Calculated properties

Crystal & Symmetry & Theory & Cohesive energy with spin-orbit coupling [eV/atom] \\
\hline
Ca$_3$IrO$_6$ & R$\bar{3}$, No. 148 & DFT-r2SCAN & 5.34 \\